First-principles data

vanadium diboride (VB2) (space group R-3m) | DFT (r2SCAN) | entropy at 298.15 K 34.74 J/(mol K); vs observed: VB2 (P6/mmm): standard entropy = 30.12 J/(mol K) (298.15 K)
Sn3SeTe2 (space group P-3m1) | DFT (PBEsol) | entropy at 298.15 K 295.20 J/(mol K)
K4CdP2 (space group R-3m) | PET-OMAD-S (machine-learned potential) | entropy at 298.15 K 302.68 J/(mol K)
Os2B3 (space group P63/mmc) | DFT (r2SCAN) | entropy at 298.15 K 77.40 J/(mol K)